Calculated properties

Q: What does r2SCAN give for Ba5PdAg2 intermetallic in C2/c?
A: The closest Ba–Pd contact distance is 3.12 Å and the closest Ba–Ag contact distance is 3.40 Å.

Task: estimate the r2SCAN result for Y3Fe2Al4 intermetallic in P-1.
Answer: closest Fe–Al contact distance 2.66 Å, closest Y–Fe contact distance 3.11 Å and closest Y–Al contact distance 3.12 Å